Simulation summary

HSE gives Pd₂GeSb [Pmc2₁, orthorhombic] (in the unit cell of Rh₂GeSb) a calculated E_gap of 0.0 eV.
HSE predicts that CaMg₅(CO₃)(PO₄)₃(OH) [P-1, triclinic] has a calculated E_gap of 7.2 eV.
HSE gives Cr₂Ge₄SeTe₅ [C2/m, monoclinic] a calculated E_gap of 0.0 eV.
HSE gives a randomly mixed alloy of Zn₀.₅Mg₀.₅SiN₂ [Pna2₁, orthorhombic] a calculated E_gap of 5.1 eV.
SG4 predicts that LaScC [Pmmn] has a calculated E_gap of 0.0 eV.
r2SCAN+rVV10 gives C₁₉H₁₄BrNO₅ [P2₁, monoclinic] a calculated E_gap of 2.9 eV.
HSE gives Ca₃Cu₂Zn₂Bi₄ [P-3m1, trigonal] a calculated E_gap of 0.0 eV.
r²SCAN gives Ba₂HgB₂S₆ [C2/m, monoclinic] a calculated E_gap of 0.6 eV.
HSE gives hcp gadolinium [P6₃/mmc, hexagonal] a calculated E_gap of 0.0 eV. In the lab, it shows a band gap of 0 eV (α, a metal, no gap).
DFT-LDA predicts that pyrite iridium disulfide has a calculated E_gap of 0.0 eV. Measurements on IrS2 (orthorhombic, Pnma) find an optical gap of 0.9 eV (polycrystal, p-type).
HSE predicts that Tl₃OsBr₇ [P1, triclinic] has a calculated E_gap of 1.3 eV.
HSE12s gives ZnCoS₂ [P-4m2, tetragonal] a calculated E_gap of 3.2 eV.
revTPSS gives Sr4As2ClBr [P-1] a calculated E_gap of 0.7 eV.
HSE predicts that Ge₄Se₃ [P-31m, trigonal] has a calculated E_gap of 0.9 eV.
HSE gives C₈H₁₄O₁₂Sr₂ [P2₁/c, monoclinic] a calculated E_gap of 6.6 eV.
r2SCAN+rVV10 gives SnGe₂Se₃ [P2₁/m, monoclinic] a calculated E_gap of 0.6 eV.